PET-OMat-S (machine-learned potential) gives MnIrCoAl (P4/nmm) (+0.8% uniaxial strain along [001]) a cell volume per atom of 13.0 A^3/atom. r2SCAN predicts that hexagonal Y6In2Al (P-62m) has a modulus of rigidity (G) of 25.2 GPa, an E of 65.4 GPa, a Poisson's ratio σ of 0.30, a ρ_calc of 5.03 g/cm³, an incompressibility K of 52.8 GPa and an A^U of 3.8. r2SCAN predicts that Cs3TbF6 (Fm-3m) has a ρ_calc of 4.52 g/cm³. r2SCAN predicts that melt-quenched amorphous Si0.81Ca0.19O0.3N1.01 (remark: a learned potential made the glass) has a static relative permittivity εr of 9.667. r2SCAN predicts that hexagonal SrTa4O11 (P6_322) has a percent change in lattice parameter a per 1% change in volume of 0.38 and an axial strain εc (%) at a volume strain of 1% of 0.24. r²SCAN+U+rVV10 predicts that MnC2O4·2H2O (C2/c) has a 2p orbital population per O atom (occupied states) of 4.8 and a band center ε_2p − E_VBM of occupied O states of -4.79 eV. r2SCAN predicts that hexagonal Gd2Fe2I (P6_3/mmc) has a modulus of rigidity (G) of 20 GPa and an E of 50 GPa. r2SCAN predicts that cubic Ta15Ru (Pm-3m) has a calculated energy gap including spin-orbit interaction of 0.00 eV. PBEsol predicts that tetragonal Nb5Mo3 (P4/mmm) (remark: doubtful: it relaxed to a cell whose proportions differ from the given one's by over 8%) has a cell volume per atom of 16.6 A^3/atom. r2SCAN predicts that fcc In has a N(EF) of 0.44 per eV per atom. r²SCAN+rVV10 predicts that orthorhombic Cd3Zr2O7 (Cmc2_1) has a magnetization M of 0.00 μB per atom. r2SCAN gives rhombohedral Sc2SiSe (R-3m) (under uniaxial strain of +3% in the [11-20] direction, other dimensions fixed) a density of states within about 0.2 eV of the Fermi energy of 0.170 states/eV per atom, a ⟨vF⟩ of 5.342 10⁵ m/s, a total energy per atom referenced to zero strain of 7.271 meV/atom and a tension-positive uniaxial stress of 3.818 GPa. r²SCAN+rVV10 gives orthorhombic LaTaON2 (Ima2) a ρ_calc of 9.19 g/cm³, a formation energy ΔEcp relative to the most competing phases of 42 meV/atom and an atomisation energy per atom of 7.28 eV/atom. PBEsol predicts that tetragonal Rb2NaLiBr4 (P4mm) has a static dielectric constant κ of 9.1. HISS gives tetragonal Cs4TlF5 (I4) a calculated lowest direct bandgap of 6.438 eV. HSE06 with spin–orbit coupling predicts that holes in orthorhombic AgTiF5 (Immm) has a peak τ-scaled power factor σS²/τ at room temperature of 29 ×10¹⁰ W/(m K² s), a peak τ-scaled power factor σS²/τ at 600 K of 36 ×10¹⁰ W/(m K² s) and a peak τ-scaled power factor σS²/τ at 900 K of 33 ×10¹⁰ W/(m K² s). r²SCAN+U predicts that tetragonal LaUO2Cl2 (P4mm) has an ab-plane hole mass of 8.9 m0. HSE06 gives monoclinic Be2PN3 (Cc) a κL along a at room temperature (HSE06, BTE) of 146.19 W/mK, a phononic thermal conductivity κph parallel to the crystallographic b axis at room temperature from the BTE at the HSE06 level of 125.62 W/mK, a phonon thermal conductivity along c at room temperature from Boltzmann transport calculations with the HSE06 hybrid functional of 172.15 W/mK, a Λ50 at room temperature (phonon BTE, HSE06) of 177.4 nm, an isotopically pure mean κL at room temperature (HSE06, BTE) of 145.56 W/mK and a 4ph share of the total scattering rate of heat-carrying phonons at room temperature (HSE06 phonon BTE) of 2.2 %. HSE06 gives triclinic SrMgV(PO4)2 (P-1) a calculated band gap Eg of 3.77 eV. r2SCAN predicts that cubic CaCo4Sn12 (Im-3) has a η of the EFG at Sn of 0.34. EAM (force field) predicts that tetragonal Pd5Ni (P4/mmm) has a lowest zone-centre optic mode frequency (negative when imaginary) of 69.83 cm⁻¹. N12-SX gives rhombohedral Bi2ScAlO6 (R3) a calculated lowest direct bandgap of 4.341 eV. r²SCAN+rVV10 gives Cs2MoSe4 (Pnma) a u_rms(Cs) along a at 298 K of 0.166 Å, a square root of the b-axis mean-square displacement of Cs at 298 K of 0.164 Å, an rms thermal displacement of Cs atoms parallel to c at 298 K of 0.170 Å, a u_rms(Mo) along a at 298 K of 0.130 Å, a square root of the b-axis mean-square displacement of Mo at 298 K of 0.127 Å and an rms thermal displacement of Mo atoms parallel to c at 298 K of 0.133 Å. r²SCAN+rVV10 predicts that orthorhombic K2CaCl4 (Pbam) has an E_f of -2.53 eV/atom. r2SCAN gives orthorhombic Ca3SnH2 (Cmcm) (600 K) a κL ∥ a (within one 100 nm grain) of 1.0 W/mK, a grain-interior phonon thermal conductivity parallel to b at 100 nm grain size of 0.79 W/mK and a lattice thermal conductivity along the c axis within a single 100 nm grain of 1.4 W/mK. r2SCAN gives orthorhombic NiMnPdS4 (Imma) an average Ni Bader charge of 0.74 e, an average Mn Bader charge of 1.29 e, an average Pd Bader charge of 0.32 e and an average S Bader charge of -0.59 e. Experiment gives the interface of ZnO with HfO2 a conduction band offset of 2.29 eV (HfO2's edge is the higher). r²SCAN+rVV10 with HSE06 band edges predicts that ZnO(10-10) (P6_3mc)/HfO2(10-1) (P2_1/c) has a VBO (ZnO relative to HfO2) of 0.25 eV and a CBO (ZnO relative to HfO2) of -2.89 eV. r2SCAN predicts that tetragonal Y4ScAl5 (P4/mmm) has an elastic tensor component C11 of 87.3 GPa, an elastic tensor component C12 of 56.6 GPa, an elastic tensor component C13 of 60.9 GPa, an elastic tensor component C33 of 84.1 GPa, an elastic tensor component C44 of 73.5 GPa and an elastic tensor component C66 of 75.2 GPa. r2SCAN gives tetragonal ScPt5Al2 (I4/mmm) an abs(CQ) for Al of 2.28 MHz and a highest nuclear quadrupole resonance frequency of aluminum of 0.683 MHz. SevenNet-l3i5 (machine-learned potential) gives tetragonal La5KS8 (I-4) a cell volume per atom of 24.4 A^3/atom. r2SCAN predicts that Ca2Ag2Ge (C2/c) has an ε′(633 nm) of -5.0 and an ε″(633 nm) of 21. r²SCAN with spin–orbit coupling gives tetragonal Ta2CrB2 (P4/mbm) (remark: The undoped crystal's own electrons and holes change the coefficient by 10 μV/K or more up to 10²¹ per cm³ at 300 K, up to 10²¹ at 600 K and up to 10²¹ at 900 K, and the second set's often at heavier doping and lower temperature too. Those values hang on the overlap, and on giving electrons and holes the same relaxation time. r2SCAN can close a real gap) a ratio of a-axis electrical conductivity to relaxation time at room temperature without doping of 94 ×10¹⁸ per Ω m s, a ratio of a-axis electrical conductivity to relaxation time at 600 K without doping of 110 ×10¹⁸ per Ω m s, a ratio of a-axis electrical conductivity to relaxation time at 900 K without doping of 120 ×10¹⁸ per Ω m s, a relaxation-time-normalized electrical conductivity of the undoped crystal parallel to the c axis at room temperature of 140 ×10¹⁸ per Ω m s, a relaxation-time-normalized electrical conductivity of the undoped crystal parallel to the c axis at 600 K of 140 ×10¹⁸ per Ω m s and a relaxation-time-normalized electrical conductivity of the undoped crystal parallel to the c axis at 900 K of 160 ×10¹⁸ per Ω m s.